Calculated properties

SevenNet-l3i5 (machine-learned potential) gives Ti2MoNi (P4/mmm) a cell volume of 58.82 Å³ and a number of formula units Z of 1.
DFT-r2SCAN predicts that W4C3 (tungsten carbide) (#166) has a cell volume (hexagonal axes) of 238.0 Å³ and a number of formula units Z of 3.
PET-OMat-S (machine-learned potential) gives Ba2CoGe (barium cobalt germanide) (#8) a cell volume (Z = 2) of 275.5 Å³ and a volume per atom of 34.44 Å³.
r²SCAN+rVV10 gives wurtzite lithium bromide (#186) a cell volume of 97.96 Å³, a number of formula units Z of 2 and a volume per atom of 24.49 Å³.